CaCuF₄ in I4/mcm by r2SCAN+U → frequency of the most intense infrared-active mode 325 cm⁻¹, IIR of the most intense line 367 km/mol per formula unit, ΣI_IR/V (all modes) 19.18 km/mol per Å³, fraction of the total IR intensity in the strongest line 26 %, maximum phonon frequency ω_max at the Gamma point (no NAC) 510 cm⁻¹